First-principles data

* Ge3SbSe6 (001) surface (space group P21/m, #11), top layer half a layer of Se, then Se and Ge: r2SCAN+rVV10 mean surface energy 0.23 J/m², mean tensile surface stress averaged over directions -0.2 N/m
* Gd4Ba3O9 (0001) surface (space group R32, #155), top layer Gd, then 3 O, from the bulk band edges: r2SCAN surface electron affinity -1.38 eV
* Pb2KSbCl8 (space group P2/m, #10): r2SCAN+rVV10 volume 31.1 Å³ per atom
* Rb4H2ClBr (space group P2/m), at 6 GPa: HSE06+BSE binding energy of the lowest direct exciton 0.733 eV, energy of the lowest bright exciton 4.200 eV, refractive index at 589 nm with excitons 1.864
* NbV4Ga (space group Cmmm): r2SCAN mean Bader basin volume (Nb) 17.6 Å³, mean Bader basin volume (V) 13.1 Å³, mean Bader basin volume (Ga) 17.8 Å³
* Pd9Cr2Mo (space group P4/mmm, #123): r2SCAN + spin-orbit coupling magnetic anisotropy constant -0.11 MJ/m³, magnetic anisotropy energy -0.063 meV per magnetic atom
* Bi3CaO6 (space group R-3, #148): r2SCAN states at Fermi level with spin-orbit coupling 0.24 per eV per atom
* Ga1.5B0.5Se3 (space group Cc), random alloy: HSE06 theoretical band gap with spin-orbit coupling 2.11 eV, theoretical gap bowing 0.14 eV